Compound & Space group & Method & Result \\
\hline
orthorhombic MnCu5 & Cmmm, #65 & r2SCAN+SOC & magnetic anisotropy constant 0.043 MJ/m³; magnetic anisotropy energy 0.019 meV per magnetic atom; magnetic anisotropy field 0.16 T; magnetic hardness parameter 0.34; bound on the energy product 65 kJ/m³; spin magnetisation 0.68 T \\
cubic FeScF6 & Fm-3m, #225 & r2SCAN+SOC & magnetic anisotropy constant -0.077 MJ/m³; magnetic anisotropy energy -0.059 meV per magnetic atom \\